Calculated properties

Crystal & Space group & Method & Result \\
\hline
SrY2Te4 & Cmcm & r2SCAN+rVV10 & E$_{form}$ -1.8 eV/atom \\
Zr3Co2Rh & P4/mmm & r²SCAN & average net Bader charge per Zr atom 1.42 e; average net Bader charge per Co atom -1.31 e; average net Bader charge per Rh atom -1.63 e \\